DFT results

When trigonal Cd<sub>2</sub>STe in #156 is calculated with PET-OMAD-S (machine-learned potential), the cell volume is 117.0 Å³, the number of formula units Z is 1 and the volume per atom is 29.26 Å³.